Computed values

[r2SCAN] AgCdF₃ (R3c, No. 161): volume of the conventional unit cell (hexagonal axes, Z = 6) = 450.0 Å³